Computed values

r2SCAN+U gives InPuO4 [#65] an energy above hull of 93 meV/atom and a density of 8.54 g/cm³.
HSE gives the random-alloy phase of Cu1.083Ag1.917PSe4 [#31] a calculated band gap of 1.32 eV.
r²SCAN gives Fe4Ni3 [#2] a calculated band gap of 0.00 eV.
r²SCAN predicts that Ba3MgTaNbO9 [#156] has a refractive indices for light polarised (across c) of 2.099 and a refractive indices for light polarised (along c) of 2.071.
r²SCAN predicts that AgBiSiSe4 [I-4] has a density of 5.625 g/cm³, a mean distance to the nearest neighbour of 2.428 Å, a lattice constant a of 5.838 Å, a lattice constant c of 11.45 Å and a mean distance from the Bi site to its 4 nearest neighbours of 2.848 Å.
r²SCAN predicts that AuAgPd2In [R3m] has a density of states within about 0.2 eV of the Fermi level of 0.391 states/eV per atom.
r²SCAN predicts that RbSr2AsI2 [C2/m] has a volume of 40.5 Å³ per atom.
r²SCAN gives Y6Cu5 [#71] an absorption of a small sphere in water (400 to 700 nm) of 30 μm²/μm³ and an absorption of a small sphere in water (700 to 1350 nm) of 6.8 μm²/μm³.
r2SCAN+rVV10 gives La5IrSb2 [Pnma] a states at Fermi level with spin-orbit coupling of 0.71 per eV per atom.
r²SCAN gives CoFeTi4S8 [P-1] a site moments (Co) of 1.89 μB and a site moments (Fe) of 3.02 μB.
r2SCAN+rVV10 with HSE06 band edges predicts that AlP(111)A (F-43m) with a ThCu2P2(0001) (P-3m1) overlayer has a valence offset (film less substrate) of 0.70 eV and a conduction offset (film less substrate) of -1.22 eV.
r²SCAN predicts that CaGaB3O7 [Cmme] (at 600 K) has a frequency below which heat is carried (50%) of 148 cm-1 and a frequency below which heat is carried (90%) of 686 cm-1.
r²SCAN gives Ti3W [#225] a highest mode slope of 2.5 cm-1/GPa, a highest mode Gruneisen parameter of 1.52, a least Gruneisen parameter of modes from 50 cm-1 of 1.52 and a bulk modulus of 153 GPa.
HSE gives Sc2IrAg [#225] a density of states within about 0.2 eV of the Fermi level of 0.397 states/eV per atom and a mean Fermi velocity of 6.438 10⁵ m/s.
r2SCAN+SOC gives hole carriers in CaAg2SnS4 [#121] a Seebeck coefficient at 300 K (doping 1e+18 per cm³) of 592 μV/K, a Seebeck coefficient at 300 K (doping 1e+19 per cm³) of 396 μV/K, a Seebeck coefficient at 300 K (doping 1e+20 per cm³) of 220 μV/K and a Seebeck coefficient at 300 K (doping 1e+21 per cm³) of 104 μV/K.
r2SCAN+rVV10 gives amorphous Si94Zr6 oxynitride with 93% N (remark: a learned potential made the glass) a density of 3.24 g/cm³.